Cr2FeNZn (No. 123)
functional: r2SCAN
energy above hull (E_hull): 186 meV/atom
cohesive energy: 3.77 eV/atom
density of states at the Fermi energy: 0.51 per eV per atom
unrenormalised electronic heat capacity coefficient: 6.05 mJ/(mol K²)
mass density: 6.71 g cm⁻³

Sc3HfCo4 (Pmmm)
functional: r2SCAN
energy above hull (E_hull): 0.0 meV/atom
cohesive energy: 5.01 eV/atom
density of states at the Fermi energy: 0.36 per eV per atom
unrenormalised electronic heat capacity coefficient: 6.72 mJ/(mol K²)
mass density: 7.33 g cm⁻³
formation energy per atom including spin-orbit coupling: -0.347 eV/atom

Ba2CuGe2Si (No. 69)
functional: r2SCAN
energy above hull (E_hull): 3 meV/atom
cohesive energy: 3.96 eV/atom
density of states at the Fermi energy: 0.15 per eV per atom
unrenormalised electronic heat capacity coefficient: 2.16 mJ/(mol K²)
mass density: 5.40 g cm⁻³

CuMg2Pd3 (No. 123)
functional: r2SCAN
energy above hull (E_hull): 13 meV/atom
cohesive energy: 3.82 eV/atom
density of states at the Fermi energy: 0.29 per eV per atom
unrenormalised electronic heat capacity coefficient: 4.08 mJ/(mol K²)
mass density: 8.10 g cm⁻³

NaO12Pu4 (No. 12)
functional: r2SCAN
energy above hull (E_hull): 108 meV/atom
cohesive energy: 5.46 eV/atom
density of states at the Fermi energy: 0.10 per eV per atom
unrenormalised electronic heat capacity coefficient: 3.7 mJ/(mol K²)
mass density: 7.23 g cm⁻³
formation energy per atom including spin-orbit coupling: -2.723 eV/atom

Fe13O14 (R-3)
functional: r2SCAN+U
energy above hull (E_hull): 42 meV/atom
density of states at the Fermi energy: 0.46 per eV per atom
unrenormalised electronic heat capacity coefficient: 29.2 mJ/(mol K²)
mass density: 5.66 g cm⁻³

MgZr8 (No. 139)
functional: r2SCAN
energy above hull (E_hull): 58 meV/atom
cohesive energy: 5.20 eV/atom
density of states at the Fermi energy: 0.99 per eV per atom
unrenormalised electronic heat capacity coefficient: 21.06 mJ/(mol K²)
mass density: 6.01 g cm⁻³

Ag7Zn2Sn2 (Cm)
functional: r2SCAN
energy above hull (E_hull): 83 meV/atom
cohesive energy: 2.62 eV/atom
density of states at the Fermi energy: 0.23 per eV per atom
unrenormalised electronic heat capacity coefficient: 5.9 mJ/(mol K²)
mass density: 9.25 g cm⁻³
formation energy per atom including spin-orbit coupling: 0.063 eV/atom

CrGaMn2 (No. 123)
functional: r2SCAN
energy above hull (E_hull): 38 meV/atom
cohesive energy: 3.31 eV/atom
density of states at the Fermi energy: 0.45 per eV per atom
unrenormalised electronic heat capacity coefficient: 4.24 mJ/(mol K²)
mass density: 6.64 g cm⁻³

Co3Ge2 (No. 63)
functional: r2SCAN
energy above hull (E_hull): 142 meV/atom
cohesive energy: 4.33 eV/atom
density of states at the Fermi energy: 0.48 per eV per atom
unrenormalised electronic heat capacity coefficient: 5.65 mJ/(mol K²)
mass density: 8.56 g cm⁻³

Ba2Pt5B4 (C2/m)
functional: r2SCAN
energy above hull (E_hull): 45 meV/atom
cohesive energy: 5.80 eV/atom
density of states at the Fermi energy: 0.20 per eV per atom
unrenormalised electronic heat capacity coefficient: 5.3 mJ/(mol K²)
mass density: 12.06 g cm⁻³
formation energy per atom including spin-orbit coupling: -0.572 eV/atom

CuNi5Rh2 (No. 139)
functional: r2SCAN
energy above hull (E_hull): 48 meV/atom
cohesive energy: 4.71 eV/atom
density of states at the Fermi energy: 0.84 per eV per atom
unrenormalised electronic heat capacity coefficient: 15.84 mJ/(mol K²)
mass density: 10.06 g cm⁻³